Simulation summary

When holes in Ca4SnSe5 (C2/m) is calculated with r2SCAN + spin-orbit coupling, the Seebeck coefficient S at T = 600 K and doping concentration 1e+18 cm⁻³ is 695 μV/K, the Seebeck coefficient S at T = 600 K and doping concentration 1e+19 cm⁻³ is 496 μV/K, the Seebeck coefficient S at T = 600 K and doping concentration 1e+20 cm⁻³ is 300 μV/K and the Seebeck coefficient S at T = 600 K and doping concentration 1e+21 cm⁻³ is 116 μV/K.

When holes in AuSb2S2 (P21/m) is calculated with HSE06 + spin-orbit coupling, the Seebeck coefficient S at T = 600 K and doping concentration 1e+18 cm⁻³ is 3 μV/K, the Seebeck coefficient S at T = 600 K and doping concentration 1e+19 cm⁻³ is 3 μV/K, the Seebeck coefficient S at T = 600 K and doping concentration 1e+20 cm⁻³ is 3 μV/K and the Seebeck coefficient S at T = 600 K and doping concentration 1e+21 cm⁻³ is 5 μV/K.

When electrons in MgZnSe2 (Pmn21) is calculated with r2SCAN + spin-orbit coupling, the Seebeck coefficient S at T = 600 K and doping concentration 1e+18 cm⁻³ is -363 μV/K, the Seebeck coefficient S at T = 600 K and doping concentration 1e+19 cm⁻³ is -178 μV/K and the Seebeck coefficient S at T = 600 K and doping concentration 1e+20 cm⁻³ is -55 μV/K.

When holes in Zn2TeS (P-4m2) is calculated with HSE06 + spin-orbit coupling, the Seebeck coefficient S at T = 600 K and doping concentration 1e+18 cm⁻³ is 503 μV/K, the Seebeck coefficient S at T = 600 K and doping concentration 1e+19 cm⁻³ is 314 μV/K, the Seebeck coefficient S at T = 600 K and doping concentration 1e+20 cm⁻³ is 173 μV/K and the Seebeck coefficient S at T = 600 K and doping concentration 1e+21 cm⁻³ is 110 μV/K.

When electrons in PbUO4 (Pbcm) is calculated with HSE06 + spin-orbit coupling, the Seebeck coefficient S at T = 600 K and doping concentration 1e+18 cm⁻³ is -761 μV/K, the Seebeck coefficient S at T = 600 K and doping concentration 1e+19 cm⁻³ is -563 μV/K, the Seebeck coefficient S at T = 600 K and doping concentration 1e+20 cm⁻³ is -365 μV/K and the Seebeck coefficient S at T = 600 K and doping concentration 1e+21 cm⁻³ is -171 μV/K.

We ran HSE06 on holes in Ba2PrSbO6 (Fm-3m) and found that its Seebeck coefficient S at T = 600 K and doping concentration 1e+18 cm⁻³ is 828 μV/K, its Seebeck coefficient S at T = 600 K and doping concentration 1e+19 cm⁻³ is 630 μV/K, its Seebeck coefficient S at T = 600 K and doping concentration 1e+20 cm⁻³ is 432 μV/K and its Seebeck coefficient S at T = 600 K and doping concentration 1e+21 cm⁻³ is 235 μV/K.

When electrons in Na4SiO4 (P-1) is calculated with r2SCAN + spin-orbit coupling, the Seebeck coefficient S at T = 600 K and doping concentration 1e+18 cm⁻³ is -489 μV/K, the Seebeck coefficient S at T = 600 K and doping concentration 1e+19 cm⁻³ is -293 μV/K and the Seebeck coefficient S at T = 600 K and doping concentration 1e+20 cm⁻³ is -120 μV/K.

We ran HSE06 + spin-orbit coupling on holes in Zn2GeTe4 (I-42m) and found that its Seebeck coefficient S at T = 600 K and doping concentration 1e+18 cm⁻³ is 571 μV/K, its Seebeck coefficient S at T = 600 K and doping concentration 1e+19 cm⁻³ is 374 μV/K, its Seebeck coefficient S at T = 600 K and doping concentration 1e+20 cm⁻³ is 189 μV/K and its Seebeck coefficient S at T = 600 K and doping concentration 1e+21 cm⁻³ is 63 μV/K.

We ran HSE06 + spin-orbit coupling on holes in chalcopyrite NaPN2 and found that its Seebeck coefficient S at T = 600 K and doping concentration 1e+18 cm⁻³ is 850 μV/K, its Seebeck coefficient S at T = 600 K and doping concentration 1e+19 cm⁻³ is 652 μV/K, its Seebeck coefficient S at T = 600 K and doping concentration 1e+20 cm⁻³ is 454 μV/K and its Seebeck coefficient S at T = 600 K and doping concentration 1e+21 cm⁻³ is 257 μV/K.

When holes in NaBa3TaO6 (R-3c) is calculated with HSE06 + spin-orbit coupling (remark: The holes are so heavy that they may hop rather than move in bands, which the calculation assumes), the Seebeck coefficient S at T = 600 K and doping concentration 1e+18 cm⁻³ is 816 μV/K, the Seebeck coefficient S at T = 600 K and doping concentration 1e+19 cm⁻³ is 618 μV/K, the Seebeck coefficient S at T = 600 K and doping concentration 1e+20 cm⁻³ is 420 μV/K and the Seebeck coefficient S at T = 600 K and doping concentration 1e+21 cm⁻³ is 222 μV/K.

We ran r2SCAN + spin-orbit coupling on holes in Ga2SbS4 (P4/nnc) and found that its Seebeck coefficient S at T = 600 K and doping concentration 1e+18 cm⁻³ is 736 μV/K, its Seebeck coefficient S at T = 600 K and doping concentration 1e+19 cm⁻³ is 537 μV/K, its Seebeck coefficient S at T = 600 K and doping concentration 1e+20 cm⁻³ is 340 μV/K and its Seebeck coefficient S at T = 600 K and doping concentration 1e+21 cm⁻³ is 148 μV/K.

We ran r2SCAN + spin-orbit coupling on holes in Nb2PdS6 (C2/m) (remark: The undoped crystal's own electrons and holes change the coefficient by 10 μV/K or more up to 10²⁰ per cm³ at 300 K, up to 10²⁰ at 600 K and up to 10²¹ at 900 K, and the second set's often at heavier doping and lower temperature too. Those values, of which some even have their sign reversed, hang on the overlap, and on giving electrons and holes the same relaxation time. r2SCAN can close a real gap. HSE06 gives these bands a gap of 0.01 eV) and found that its Seebeck coefficient S at T = 600 K and doping concentration 1e+18 cm⁻³ is -21 μV/K, its Seebeck coefficient S at T = 600 K and doping concentration 1e+19 cm⁻³ is -21 μV/K, its Seebeck coefficient S at T = 600 K and doping concentration 1e+20 cm⁻³ is -19 μV/K and its Seebeck coefficient S at T = 600 K and doping concentration 1e+21 cm⁻³ is 11 μV/K.

We ran r2SCAN + spin-orbit coupling on holes in MoTe2 (P-6m2) (remark: The undoped crystal's own electrons and holes change the coefficient by 10 μV/K or more up to 10¹⁹ per cm³ at 900 K, and the second set's often at heavier doping and lower temperature too. Those values hang on the gap, and on giving electrons and holes the same relaxation time. r2SCAN usually makes a gap too narrow. HSE06 gives these bands a gap of 1.17 eV) and found that its Seebeck coefficient S at T = 600 K and doping concentration 1e+18 cm⁻³ is 679 μV/K, its Seebeck coefficient S at T = 600 K and doping concentration 1e+19 cm⁻³ is 484 μV/K, its Seebeck coefficient S at T = 600 K and doping concentration 1e+20 cm⁻³ is 289 μV/K and its Seebeck coefficient S at T = 600 K and doping concentration 1e+21 cm⁻³ is 121 μV/K.

When holes in BaIn(BF4)F2 (P1) is calculated with HSE06 + spin-orbit coupling, the Seebeck coefficient S at T = 600 K and doping concentration 1e+18 cm⁻³ is 771 μV/K, the Seebeck coefficient S at T = 600 K and doping concentration 1e+19 cm⁻³ is 573 μV/K, the Seebeck coefficient S at T = 600 K and doping concentration 1e+20 cm⁻³ is 375 μV/K and the Seebeck coefficient S at T = 600 K and doping concentration 1e+21 cm⁻³ is 179 μV/K.

When holes in Sr4CaF10 (I4/m) is calculated with r2SCAN + spin-orbit coupling, the Seebeck coefficient S at T = 600 K and doping concentration 1e+18 cm⁻³ is 880 μV/K, the Seebeck coefficient S at T = 600 K and doping concentration 1e+19 cm⁻³ is 682 μV/K, the Seebeck coefficient S at T = 600 K and doping concentration 1e+20 cm⁻³ is 484 μV/K and the Seebeck coefficient S at T = 600 K and doping concentration 1e+21 cm⁻³ is 290 μV/K.

We ran r2SCAN + spin-orbit coupling on holes in BaGa2O4 (Cmc21) (remark: The holes are so heavy that they may hop rather than move in bands, which the calculation assumes) and found that its Seebeck coefficient S at T = 600 K and doping concentration 1e+18 cm⁻³ is 848 μV/K, its Seebeck coefficient S at T = 600 K and doping concentration 1e+19 cm⁻³ is 649 μV/K, its Seebeck coefficient S at T = 600 K and doping concentration 1e+20 cm⁻³ is 451 μV/K and its Seebeck coefficient S at T = 600 K and doping concentration 1e+21 cm⁻³ is 251 μV/K.